First-principles data

CuRbS₄W (space group I4̄) / r2SCAN meta-GGA / bulk modulus K 19 GPa
CsEuI₃ (space group Pnma) / r²SCAN+rVV10 / bulk modulus K 15 GPa
AlB2-type B₂V / DFT (PBE) / bulk modulus K 284 GPa [measured: bulk modulus = 322 GPa]
CuMo₂Ru (space group P4mm) / PET-OMAD-S (machine-learned potential) / bulk modulus K 254 GPa
Al4PAs3 (space group R3m) / PET-OMat-S (machine-learned potential) / bulk modulus K 71 GPa
SrNi2GeP (space group P4/nmm) / r2SCAN meta-GGA / bulk modulus K 66 GPa
MgO₄Zn₃ (space group Pm3̄m) / DFT (PBEsol) / bulk modulus K 180 GPa
L12 InPt₃ / PET-OMAD-S (machine-learned potential) / bulk modulus K 203 GPa
N₃VZr₂ (space group P3̄m1) / DFT (PBEsol) (remark: doubtful) / bulk modulus K 281 GPa
NbTa₃ (space group Fm3̄m) / DFT (PBEsol) / bulk modulus K 204 GPa
AlInN₃Sc (space group P3m1), +2% uniaxial strain along [0001] / DFT (PBEsol) / bulk modulus K 201 GPa
CHfN₂Ti₂ (space group I4/mmm) / PET-OMAD-S (machine-learned potential) / bulk modulus K 256 GPa